First-principles data

SrAg2As2 (I4/mmm) | r²SCAN | total spin moment 0.00 μB/formula unit
alpha-AlCe3 | r²SCAN (remark: the magnetic order is undecided) | net magnetic moment 0.00 μB/formula unit
ponomarevite (Cl10Cu4K4O) | r2SCAN+U | net moment 0.00 μB per formula unit
CrO(OH) (R3m) | r²SCAN | total spin moment per formula unit 0.00 μB
B2NiO6Zr (R-3) | r2SCAN+U | magnetic moment 0.00 μB/formula unit
Z-phase CrNNb | LDA | net moment 0.00 μB/formula unit
ClO4Y3 (Cmcm) | r²SCAN | magnetic moment 0.00 μB per formula unit
magnesium zinc oxide Mg13Zn4O17 (I4/m) | HSE06 | magnetic moment 0.00 μB/formula unit
manganese fluoride MnF2 (P-31m) | r²SCAN | total spin moment per formula unit 1.67 μB
B2CaMn2O6 (I4/mcm) | r²SCAN | total magnetic moment per formula unit 0.00 μB
Nb4Mn4Ni4GaSi3 (P-43m) | HSE06 (remark: doubtful; another spin order may be lower) | magnetic moment 10.49 μB/formula unit
barium scandium sulfide BaSc2S4 (R-3m) | PBE | net moment 0.00 μB per formula unit
GeKS4Y (P21) | r²SCAN | net magnetic moment per formula unit 0.00 μB
strontium praseodymium scandium oxide SrPrScO4 (P212121) | HSE06 (remark: 4f moments left out) | net moment 0.00 μB/formula unit
1T-Te2V (P-3m1) | LDA | total spin moment per formula unit 0.24 μB
potassium lithium iridium chloride KLiIrCl6 (P312) | MVS (remark: another spin order may be lower) | total spin moment 1.00 μB/formula unit
neodymium tantalum oxide Nd3TaO7 (C2221) | r²SCAN (remark: 4f moments left out) | total spin moment 0.00 μB/formula unit
manganese gallium sulfide MnGa2S4 (P-3m1) | rVV10+SOC (remark: not the ground state) | total spin moment per formula unit 4.92 μB
HgIBr (Cmc21) | optB86b-vdW | total magnetic moment 0.00 μB per formula unit
silver zinc gallium telluride AgZn2GaTe4 (I-42m) | r2SCAN+rVV10 | total magnetic moment 0.00 μB/formula unit
copper mercury gallium selenide CuHg2GaSe4 (I-4) | r2SCAN+rVV10 | magnetic moment per formula unit 0.00 μB
cesium tin iodide CsSnI3 (Cmcm) | r2SCAN+rVV10 | magnetic moment 0.00 μB/formula unit
Ca8Ge7AsO24 (P-1) | r2SCANh | magnetic moment 0.00 μB/formula unit
K2Ge2O5 (Cc) | r2SCAN+rVV10 | magnetic moment 0.00 μB/formula unit
yttrium gallium silicide Y5GaSi2 (I4/mcm) | r²SCAN | net moment per formula unit 0.5 μB
potassium lithium beryllium fluoride K2Li2Be3F10 (Fdd2) | r2SCAN+rVV10 | magnetic moment per formula unit 0.00 μB
CrCuP2Se6 (C2) | r2SCAN+rVV10 | net magnetic moment 3.0 μB per formula unit
Ir2FeGa (P42/mmc) | r²SCAN | net magnetic moment 2.2 μB/formula unit
cubic perovskite CaCl3Cs (Pm-3m) | r2SCAN+rVV10 | net moment 0.00 μB/formula unit
HoCuAsO (P4/nmm) | r²SCAN (remark: 4f moments left out) | total magnetic moment 0.00 μB/formula unit
Cu3Au-type MnPt3 | r²SCAN | total spin moment 4.6 μB per formula unit
Mn4O8SiSn (I-4m2) | PBE+U | total magnetic moment 0.00 μB per formula unit